Simulation summary

[GGA-PBEsol] MoNiGe2 [P4mm, #99]: lowest optical phonon frequency at Γ (imaginary shown as negative) = 55.07 cm-1
[SevenNet-l3i5 (machine-learned potential)] CaIn2S3O [Cm, #8]: formation energy = -1.20 eV per atom
[PET-OMAD-S (machine-learned potential)] Hf2TiC3 [I4/mmm, #139]: lowest optical phonon frequency at Γ (imaginary shown as negative) = 125.4 cm-1
[r²SCAN] V5Se2S6 [C2/m, #12]: formation energy = -1.15 eV per atom